Calculated properties

orthorhombic Ba<sub>2</sub>HfReN<sub>5</sub> [Pnma] by PET-MAD, harmonic, at constant volume, on a structure that the potential relaxed and DFT didn't -> MLIP harmonic C<sub>V</sub>(298 K) 176.4 J/(mol K)
Li2PdPtH6 [R-3] by DFT-r2SCAN -> energy above the ground-state hull 25 meV per atom, cohesive energy per atom 3.05 eV atom⁻¹, N(E<sub>F</sub>) 0.11 per eV per atom, unenhanced Sommerfeld coefficient γ 2.6 mJ/(mol K²), ρ<sub>calc</sub> 6.22 g/cm3, ΔE<sub>f</sub> with SOC -0.354 eV atom⁻¹
orthorhombic Ta<sub>5</sub>V [Cmcm] by DFT-r2SCAN -> energy above the ground-state hull 77 meV per atom, cohesive energy per atom 7.37 eV atom⁻¹, N(E<sub>F</sub>) 0.49 per eV per atom, unenhanced Sommerfeld coefficient γ 6.90 mJ/(mol K²), ρ<sub>calc</sub> 15 g/cm3, ΔE<sub>f</sub> with SOC 0.030 eV atom⁻¹
cubic Sc<sub>6</sub>Mg<sub>2</sub>ON [Fm-3m] by DFT-r2SCAN -> energy above the ground-state hull 0.0 meV per atom, cohesive energy per atom 4.65 eV atom⁻¹, N(E<sub>F</sub>) 0.39 per eV per atom, unenhanced Sommerfeld coefficient γ 9.1 mJ/(mol K²), ρ<sub>calc</sub> 3.18 g/cm3
monoclinic Ca<sub>6</sub>RhPd [C2/m] by r2SCAN+rVV10 -> energy above the ground-state hull 68 meV per atom, cohesive energy per atom 3.22 eV atom⁻¹, N(E<sub>F</sub>) 0.55 per eV per atom, unenhanced Sommerfeld coefficient γ 10.32 mJ/(mol K²), ρ<sub>calc</sub> 2.77 g/cm3
La4N2Se3 [C2/c] by r2SCAN+rVV10 -> vibrational entropy at 50 K 38.7 J/(mol K), vibrational entropy at 100 K 114.3 J/(mol K), vibrational entropy at 200 K 229.5 J/(mol K), vibrational entropy at 298 K 308.7 J/(mol K), vibrational entropy at 600 K 458.1 J/(mol K), vibrational entropy at 1000 K 570.6 J/(mol K)
bismuthinite (Bi2S3) [Pnma] by r2SCAN+rVV10 -> C<sub>V</sub> at 50 K 45.0 J/(mol K), C<sub>V</sub> at 100 K 81.5 J/(mol K), C<sub>V</sub> at 200 K 109.5 J/(mol K), C<sub>V</sub> at 298 K 117.5 J/(mol K), C<sub>V</sub> at 600 K 123.0 J/(mol K), C<sub>V</sub> at 1000 K 124.0 J/(mol K); vs experiment: heat capacity 29.2 cal/(mol K) (298 K)
tetragonal Ti<sub>2</sub>NiRh [P4/mmm] by DFT-r2SCAN -> energy above the ground-state hull 58 meV per atom, cohesive energy per atom 5.43 eV atom⁻¹, N(E<sub>F</sub>) 0.98 per eV per atom, unenhanced Sommerfeld coefficient γ 9.28 mJ/(mol K²), ρ<sub>calc</sub> 7.61 g/cm3
orthorhombic SrMgCuGa<sub>2</sub> [Imm2] by DFT-r2SCAN -> energy above the ground-state hull 78 meV per atom, cohesive energy per atom 2.95 eV atom⁻¹, N(E<sub>F</sub>) 0.46 per eV per atom, unenhanced Sommerfeld coefficient γ 5.35 mJ/(mol K²), ρ<sub>calc</sub> 5.00 g/cm3
monoclinic Ag<sub>2</sub>SnSe<sub>2</sub> [C2/c] by r2SCAN+rVV10 -> energy above the ground-state hull 164 meV per atom, cohesive energy per atom 3.16 eV atom⁻¹, N(E<sub>F</sub>) 0.02 per eV per atom, unenhanced Sommerfeld coefficient γ 0.25 mJ/(mol K²), ρ<sub>calc</sub> 6.68 g/cm3, ΔE<sub>f</sub> with SOC -0.116 eV atom⁻¹
Ba3Cu4Zn2 [C2/m] by DFT-r2SCAN -> energy above the ground-state hull 35 meV per atom, cohesive energy per atom 2.82 eV atom⁻¹, N(E<sub>F</sub>) 0.59 per eV per atom, unenhanced Sommerfeld coefficient γ 12.60 mJ/(mol K²), ρ<sub>calc</sub> 5.79 g/cm3
Ca5Sb3O [I4/mcm] by r2SCAN+rVV10 -> energy above the ground-state hull 32 meV per atom, cohesive energy per atom 4.15 eV atom⁻¹, N(E<sub>F</sub>) 0.33 per eV per atom, unenhanced Sommerfeld coefficient γ 6.93 mJ/(mol K²), ρ<sub>calc</sub> 4.01 g/cm3, ΔE<sub>f</sub> with SOC -1.674 eV atom⁻¹
Ca3Al2N4 [C2/c] by DFT-r2SCAN -> vibrational entropy at 50 K 5.4 J/(mol K), vibrational entropy at 100 K 29.7 J/(mol K), vibrational entropy at 200 K 93.6 J/(mol K), vibrational entropy at 298 K 153.9 J/(mol K), vibrational entropy at 600 K 286.2 J/(mol K), vibrational entropy at 1000 K 395.1 J/(mol K)
MgZrPd2Sb2 [I-42d] by DFT-r2SCAN -> C<sub>V</sub> at 50 K 44.4 J/(mol K), C<sub>V</sub> at 100 K 100.2 J/(mol K), C<sub>V</sub> at 200 K 134.4 J/(mol K), C<sub>V</sub> at 298 K 142.2 J/(mol K), C<sub>V</sub> at 600 K 147.6 J/(mol K), C<sub>V</sub> at 1000 K 148.8 J/(mol K)
monoclinic Sc<sub>2</sub>RuSn<sub>2</sub> [C2/m] by DFT-r2SCAN -> energy above the ground-state hull 96 meV per atom, cohesive energy per atom 4.75 eV atom⁻¹, N(E<sub>F</sub>) 0.45 per eV per atom, unenhanced Sommerfeld coefficient γ 5.30 mJ/(mol K²), ρ<sub>calc</sub> 6.63 g/cm3, ΔE<sub>f</sub> with SOC -0.577 eV atom⁻¹
W3MoSi2 [Fmm2], -2% uniaxial strain along [100] by PBEsol+DMFT -> linear specific heat coefficient γ 8.562 mJ/(mol K²)